SrIr6In12 [R-3m] was studied in r²SCAN, where its interband ε2 (0.5 eV) equals 78, its interband ε2 (0.75 eV) equals 43, its interband ε2 (1 eV) equals 26, its interband ε2 (1.25 eV) equals 20, its interband ε2 (1.5 eV) equals 19 and its interband ε2 (2 eV) equals 18.

CaHfIr₂Al [No. 119] was studied in r²SCAN, where its interband ε2 (3 eV) equals 13 and its interband ε2 (5 eV) equals 7.9.

Within r²SCAN, La2Au2In [P4/mbm] is found to have an interband ε2 (0.5 eV) of 64, an interband ε2 (0.75 eV) of 43, an interband ε2 (1 eV) of 38, an interband ε2 (1.25 eV) of 28, an interband ε2 (1.5 eV) of 20 and an interband ε2 (2 eV) of 16.

Within r²SCAN, Ba₂RhAg₂ [No. 12] is found to have an interband ε2 (3 eV) of 10 and an interband ε2 (5 eV) of 3.5.

Within r²SCAN, Cu2MnAl Heusler alloy [Fm-3m] is found to have an interband ε2 (3 eV) of 9.9 and an interband ε2 (5 eV) of 9.3.

Within r²SCAN, SrPd₃Al₂ [No. 191] is found to have an interband ε2 (0.5 eV) of 47, an interband ε2 (0.75 eV) of 36, an interband ε2 (1 eV) of 37, an interband ε2 (1.25 eV) of 34, an interband ε2 (1.5 eV) of 19 and an interband ε2 (2 eV) of 10.

MgIr₃Ga₂ [No. 123] was studied in r²SCAN, where its interband ε2 (3 eV) equals 12 and its interband ε2 (5 eV) equals 6.7.

Sc₂CoNi [No. 123] was studied in r²SCAN, where its interband ε2 (0.5 eV) equals 11, its interband ε2 (0.75 eV) equals 11, its interband ε2 (1 eV) equals 13, its interband ε2 (1.25 eV) equals 17, its interband ε2 (1.5 eV) equals 16 and its interband ε2 (2 eV) equals 12.

TaRuZn [No. 63] was studied in r²SCAN, where its interband ε2 (3 eV) equals 21 and its interband ε2 (5 eV) equals 13.

Within r²SCAN, Mg₃PtAl₃Si₂ [No. 189] is found to have an interband ε2 (0.5 eV) of 4.0, an interband ε2 (0.75 eV) of 15, an interband ε2 (1 eV) of 19, an interband ε2 (1.25 eV) of 15, an interband ε2 (1.5 eV) of 21 and an interband ε2 (2 eV) of 34.

Zr₄AlSnC₂ [No. 187] was studied in r²SCAN, where its interband ε2 (0.5 eV) equals 32, its interband ε2 (0.75 eV) equals 26, its interband ε2 (1 eV) equals 31, its interband ε2 (1.25 eV) equals 24, its interband ε2 (1.5 eV) equals 21 and its interband ε2 (2 eV) equals 15.

Ni₃Rh [No. 12] was studied in r²SCAN, where its interband ε2 (0.5 eV) equals 100, its interband ε2 (0.75 eV) equals 63, its interband ε2 (1 eV) equals 51, its interband ε2 (1.25 eV) equals 45, its interband ε2 (1.5 eV) equals 38 and its interband ε2 (2 eV) equals 27.

Within r2SCAN+rVV10, La4SbS3 [Pmmm] is found to have an interband ε2 (0.5 eV) of 28, an interband ε2 (0.75 eV) of 9.6, an interband ε2 (1 eV) of 4.7, an interband ε2 (1.25 eV) of 2.6, an interband ε2 (1.5 eV) of 2.2 and an interband ε2 (2 eV) of 2.9.

ScNbRuRh [No. 216] was studied in r²SCAN, where its interband ε2 (3 eV) equals 20 and its interband ε2 (5 eV) equals 14.

Within r²SCAN, AuGe₂SiP₄ [No. 42] is found to have an interband ε2 (0.5 eV) of 3.5, an interband ε2 (0.75 eV) of 4.8, an interband ε2 (1 eV) of 4.0, an interband ε2 (1.25 eV) of 4.0, an interband ε2 (1.5 eV) of 8.6 and an interband ε2 (2 eV) of 10.

Within r²SCAN, PtInSn [No. 216] is found to have an interband ε2 (3 eV) of 16 and an interband ε2 (5 eV) of 6.1.